Calculated properties

Ca2Ga4Pt3Sn (P-4m2) was studied in DFT (r2SCAN), where its C11 equals 118 GPa, its C12 equals 76.1 GPa, its C13 equals 91.7 GPa, its C33 equals 156 GPa, its C44 equals 26.0 GPa and its C66 equals 22.6 GPa.